Calculated properties

When Ga₃AlN₄ (P4̄3m, no. 215) is calculated with PET-OMat-S (machine-learned potential), the unit-cell volume is 91.75 Å³ and the number of formula units Z is 1.

We ran DFT-PBE on Zr₂Fe₃Sn (R3̄m, no. 166) and found that its volume of the conventional unit cell (hexagonal axes) is 292.7 Å³ and its number of atoms in the cell is 18.

When YFeGe₂ (Cmcm, no. 63) is calculated with DFT-PBEsol, the conventional cell volume is 278.9 Å³, the number of formula units Z is 4 and the volume per atom is 17.43 Å³.

When 2H-WSe₂ is calculated with DFT (LDA), the unit cell volume is 117.9 Å³ and the number of atoms in the cell is 6.

When Hg₂SSe (P4̄m2, no. 115) is calculated with Stillinger-Weber (force field), the volume of the conventional unit cell is 106.3 Å³ and the number of atoms in the cell is 4.

When NbWRu₂Ni₄Si₁₀ (C2, no. 5) is calculated with DFT-PBEsol, the unit cell volume (Z = 2) is 511.8 Å³ and the volume per atom is 14.22 Å³.

We ran DFT-r2SCAN on Sr₂ZrTi(BO₃)₄ (P1̄, no. 2) and found that its unit cell volume is 235.2 Å³, its number of atoms in the cell is 20 and its volume per atom is 11.76 Å³.

We ran PET-OMAD-S+D3(BJ) (machine-learned potential) on Cs₃Au₂Br (P4/mmm, no. 123) and found that its unit cell volume is 202.5 Å³ and its number of atoms in the cell is 6.